trigonal KTi3SnSb2 (P-3m1)
functional: r2SCAN+rVV10
conventional cell volume: 351.7 Å³
number of formula units Z: 2

tetragonal Ru2ZrGe (P4/mmm)
functional: DFT-LDA
cell volume (4 atoms): 58.44 Å³

hexagonal TiNbSnC (P63mc)
functional: GGA-PBEsol
unit-cell volume: 119.4 Å³
number of formula units Z: 2
volume per atom: 14.93 Å³

KNa2Zn3Sb3 (R32)
functional: HSEsol
cell volume V (hexagonal axes): 767.3 Å³
number of formula units Z: 3

trigonal Sn2Zn2TeSSe2 (P3m1)
functional: r2SCAN+rVV10
unit cell volume: 221.2 Å³
number of formula units Z: 1

tetragonal AlGaN2 (P4/mmm)
functional: PET-OMAD-S (machine-learned potential)
volume of the conventional unit cell: 35.51 Å³
number of formula units Z: 1
volume per atom: 8.878 Å³

monoclinic Ca2PdBr6 (C2/m)
functional: r2SCAN+rVV10
volume of the conventional unit cell (18 atoms): 535.3 Å³

Mg3CdMnZnO6 (Cm)
functional: PET-OMat-S (machine-learned potential)
volume of the unit cell: 319.0 Å³
number of atoms in the cell: 24
volume per atom: 13.29 Å³

orthorhombic MnFe2PtNi8 (Pmmm)
functional: WC
volume of the unit cell (Z = 1): 134.2 Å³

tetragonal Rb4UO5 (I4)
functional: r²SCAN
cell volume (20 atoms): 418.2 Å³

fluorite-type PtSn2 (Fm-3m)
functional: MACE-MPA-0 (machine-learned potential)
unit cell volume: 282.3 Å³
number of atoms in the cell: 12

monoclinic In2Al2P3As (Pm)
functional: GGA-PBEsol
unit cell volume: 375.5 Å³
number of formula units Z: 2